Simulation summary

r2SCAN+rVV10 run on AuCu₂AgDy₄Sr₄Te₆Se₆ [No. 6] finished: enthalpy of formation = -1.58 eV/atom
DFT (PBEsol) run on Ca2Pt2Cd [Immm], (010) surface, 5.8 Å film finished: specific surface energy = 1.15 J m-2
r2SCAN+rVV10 with HSE06 band edges run on In₂Ba₃P₄ [No. 15], carbon atom occupying a phosphorus lattice site (CP), site 8f at 0.16 0.09 0.57 finished: trap level Et − Ev (0/-) = 0.54 eV, trap depth Ec − Et (0/-) = 1.28 eV
hybrid DFT (HSE06) run on Zn₃Cd₃S₂Se₄ [No. 156], +0.8% uniaxial strain along [1-100] finished: calculated minimum direct energy gap = 1.766 eV, strain energy per atom = 0.291 meV/atom, axial stress under uniaxial loading (tensile positive) = 0.468 GPa
r2SCAN+rVV10 run on C₅H₈NO₈PSr₂ [No. 2] finished: electric field gradient Vzz at P = 1.47 ×10²¹ V/m², η of the EFG at P = 0.81, electric field gradient Vzz at N = -11.5 ×10²¹ V/m², η of the EFG at N = 0.03, N NQCC (absolute value) = 5.68 MHz, highest ν_NQR(N) = 4.31 MHz
DFT (PBEsol) run on ScNaSeTe [No. 160] finished: min. optical phonon freq. at Γ (imag. as negative) = 107.1 cm-1
DFT (r2SCAN) run on LaZnAuAg [R3m] finished: volume = 22.4 Å3/atom
hybrid DFT (HSE06) run on Ruddlesden–Popper antiperovskite Li₇O₂Br₃ finished: calculated Eg (direct) = 6.23 eV, calculated band gap including spin-orbit coupling = 5.93 eV
DFT (r2SCAN) run on GaRhNiMg [No. 216] finished: absorptive part of the interband relative permittivity at 3 eV = 8.9, absorptive part of the interband relative permittivity at 5 eV = 8.0
DFT (r2SCAN) run on Rh₅B₂ [No. 15] finished: crystal density = 10.91 g/cm^3, energy relative to the most stable decomposition products = 36 meV/atom, atomization energy per atom = 5.89 eV/atom, density of states at the Fermi energy = 0.98 per eV per atom
DFT (r2SCAN) run on La2CuZnO6 [R-3] finished: bare Drude plasma energy = 1.99 eV, smallest principal Drude plasma energy ħω_p = 1.89 eV, lowest plasmon energy = 10.01 eV, plasmonic FOM (−Re ε/Im ε) at 633 nm = 0.10, αs (opaque sample) = 64 %, visible light transmittance of a 10 nm film = 59 %
DFT (r2SCAN) run on Zn₅Mo [No. 65] finished: reflectance (λ = 450 nm) = 45 %, reflectance (λ = 550 nm) = 48 %, reflectance (λ = 633 nm) = 50 %, reflectance (λ = 650 nm) = 50 %